DFT results

trigonal KLaMo2O8 (P-3m1); r2SCAN meta-GGA; electric field gradient Vzz at K: -1.98 ×10²¹ V/m²; K quadrupolar asymmetry parameter ηQ: 0.00; K quadrupolar coupling magnitude: 2.89 MHz; highest zero-field quadrupole resonance frequency of the K nuclei: 1.45 MHz; electric field gradient Vzz at La: -14.8 ×10²¹ V/m²; La quadrupolar asymmetry parameter ηQ: 0.00
Mg4Nb2O9 (P-3c1); r2SCAN+D3; theoretical smallest valence-to-conduction band separation at the same k-point: 4.17 eV
orthorhombic Fe2Co3Zn (Cmmm); r2SCAN with spin–orbit coupling; spin-only saturation magnetization μ₀M_s: 1.80 T
tetragonal AgCd2InS4 (I-42m), -3% biaxial strain in the (001) plane; HSE06 hybrid DFT; lowest q = 0 optical phonon frequency ν_opt (minus sign if imaginary): 45.25 cm^-1
trigonal Mo4As7P (P3m1); PET-OMAD-S (machine-learned potential); transverse acoustic velocity vT in polycrystalline form: 2.257 km s⁻¹; θD^el: 287.1 K
tetragonal YPdCdGe2 (I-4m2); MACE-MPA-0 (machine-learned potential); lowest q = 0 optical phonon frequency ν_opt (minus sign if imaginary): 63.44 cm^-1
Ba2CoPaO6 (Fm-3m); r2SCAN+U; E above hull: 0.0 meV/atom; calculated density: 7.83 g/cc; formation energy with SOC: -3.029 eV/atom
tetragonal Cs2SrYbSb2 (P-4m2); r2SCAN+rVV10 shifted to the HSE06 gap; theoretical absorption onset relative to the band gap: 0.22 eV; direct optical absorption onset E_onset at 10 μm⁻¹: 2.69 eV; direct optical absorption coefficient α at λ = 589 nm: 0.85 per μm; ideal solar conversion efficiency of a 0.5 micron thick PV cell without phonon-assisted absorption: 18.3 %
monoclinic Sr3PdGe3 (C2/m); r2SCAN+rVV10; bulk modulus B: 49 GPa
rhombohedral LiIrSe2 (R-3m), -3% biaxial strain in the (11-20) plane; PET-OMAD-S (machine-learned potential); mean atomic volume: 17.2 Å^3/atom
monoclinic CsNaGe2 (P21/c); r2SCAN meta-GGA; Cs 5p PDOS per atom integrated over occupied states: 5.9; Cs 5p-band center vs. VBM (occupied states): -9.78 eV; Ge 4s PDOS per atom integrated over occupied states: 1.6; Ge 4s-band center vs. VBM (occupied states): -6.98 eV; Ge 4p PDOS per atom integrated over occupied states: 3.0; Ge 4p-band center vs. VBM (occupied states): -1.60 eV
SrTiO3–LaGaO3 heterointerface, pseudomorphic on LaGaO3(001); a dielectric-dependent hybrid with spin–orbit coupling (remark: this method failed a lab check: barrier for electrons); band offset CBM(LaGaO3) − CBM(SrTiO3): 2.022 eV
a-ZrO2 with a largely disordered Ca overlayer; r2SCAN meta-GGA (remark: a learned potential made the glass; this method failed its lab check); effective work function: 3.394 eV
hexagonal ScRu6P4 (P-6m2); r2SCAN meta-GGA; density of states at the Fermi energy: 0.38 per eV per atom
Ti3ZnC2 (P63/mmc); r2SCAN meta-GGA; density of states at the Fermi energy: 0.33 per eV per atom
MnPd8Zn2 (C2/m); r2SCAN meta-GGA; stiffness matrix element C11: 251 GPa; stiffness matrix element C12: 141 GPa; stiffness matrix element C13: 100 GPa; stiffness matrix element C22: 208 GPa; stiffness matrix element C23: 141 GPa; stiffness matrix element C33: 253 GPa